Computed values

## Ca2AgZn4Ge3 [P-4m2]
r2SCAN results
wavelength of the reflectance dip: 570 nm
reflectivity at the dip: 45 %